Calculated properties

Compound; Symmetry; Functional; Result
YbCo2Ga2; #139; DFT (r2SCAN); unit cell volume (Z = 2) 158.6 Å³
Sn2SiC; #160; hybrid DFT (HSE06); volume of the unit cell (hexagonal axes, Z = 6) 462.1 Å³
Hf4Mn3Ni; #10; DFT (r2SCAN); cell volume V (Z = 1) 138.6 Å³
Zr2TaC3; #164; MS0; "unit cell volume 73.61 Å³; number of atoms in the cell 6; volume per atom 12.27 Å³"
MgAgIn3Bi4; #215; r2SCAN+rVV10; "unit-cell volume 304.6 Å³; number of formula units Z 1; volume per atom 33.84 Å³"
RbSr2O6At; #148; DFT (r2SCAN); "cell volume V (hexagonal axes, Z = 3) 531.8 Å³; volume per atom 17.73 Å³"
Ca3YS4; Pmmm; DFT (r2SCAN); "cell volume 178.9 Å³; number of formula units Z 1"
YSc2Hf3C5N; #1; DFT-PBEsol; volume of the unit cell (12 atoms) 151.8 Å³